Calculated properties

With r2SCAN+rVV10, we obtain for Ge–Sb–Te–Se glass (12 at.% Ge, 11 at.% Sb, 72 at.% Te and 5 at.% Se) (remark: a learned potential made the glass) a density d of 5.62 g/cm³.
Calculations on CoTi2WN5 in Cm with DFT (r2SCAN) yield a ρ_calc of 7.14 g/cm³ and a cohesive energy of the solid of 6.07 eV/atom.